Simulation summary

Q: What does DFT (r2SCAN) give for Zr8C4O3 (space group C2/m)?
A: The ΔE_hull is 50 meV per atom, the cohesion energy is 7.35 eV per atom, the DOS at EF is 0.34 per eV per atom, the bare electronic specific heat coefficient γ is 12.0 mJ/(mol K²) and the mass per unit volume is 6.80 g cm⁻³.

Task: estimate the DFT (r2SCAN) result for AuCu2Y3 (space group #164).
Answer: ΔE_hull 28 meV per atom, cohesion energy 4.38 eV per atom, DOS at EF 0.50 per eV per atom, bare electronic specific heat coefficient γ 7.02 mJ/(mol K²), mass per unit volume 7.56 g cm⁻³ and SOC-corrected formation energy -0.466 eV per atom

Q: What does DFT (r2SCAN) give for Pt4La2Ge3P (space group #115)?
A: The ΔE_hull is 45 meV per atom, the cohesion energy is 5.61 eV per atom, the DOS at EF is 0.57 per eV per atom, the bare electronic specific heat coefficient γ is 13.3 mJ/(mol K²), the mass per unit volume is 11.32 g cm⁻³ and the SOC-corrected formation energy is -1.031 eV per atom.

Q: What does DFT (r2SCAN) give for Ag2Fe2Y5 (space group #64)?
A: The ΔE_hull is 109 meV per atom, the cohesion energy is 4.01 eV per atom, the DOS at EF is 0.97 per eV per atom, the bare electronic specific heat coefficient γ is 20.52 mJ/(mol K²) and the mass per unit volume is 5.85 g cm⁻³.

In the lab, VN (Fm-3m) shows a cohesive energy of 6.25 eV per atom (rock-salt), a Sommerfeld coefficient of 8.6 mJ/(mol K²) (B1, low-temperature specific heat) and a density of 6.1 g/cm³ (300 K).
Task: estimate the DFT (r2SCAN) result for rock salt VN (space group #225).
Answer: ΔE_hull 132 meV per atom, cohesion energy 5.95 eV per atom, DOS at EF 0.80 per eV per atom, bare electronic specific heat coefficient γ 3.78 mJ/(mol K²) and mass per unit volume 6.05 g cm⁻³

Task: estimate the DFT (r2SCAN) result for Sn3PdLa3 (space group #12).
Answer: ΔE_hull 14 meV per atom, cohesion energy 4.60 eV per atom, DOS at EF 0.61 per eV per atom, bare electronic specific heat coefficient γ 10.01 mJ/(mol K²), mass per unit volume 7.18 g cm⁻³ and SOC-corrected formation energy -0.936 eV per atom

Q: What does DFT (r2SCAN) give for Pt3BaP3 (space group #223)?
A: The ΔE_hull is 96 meV per atom, the cohesion energy is 5.03 eV per atom, the DOS at EF is 0.60 per eV per atom, the bare electronic specific heat coefficient γ is 9.94 mJ/(mol K²), the mass per unit volume is 9.37 g cm⁻³ and the SOC-corrected formation energy is -0.843 eV per atom.

Task: estimate the DFT (r2SCAN) result for Pt2FeTi (space group #139).
Answer: ΔE_hull 0.0 meV per atom, cohesion energy 5.95 eV per atom, DOS at EF 0.53 per eV per atom, bare electronic specific heat coefficient γ 4.96 mJ/(mol K²), mass per unit volume 14.19 g cm⁻³ and SOC-corrected formation energy -0.763 eV per atom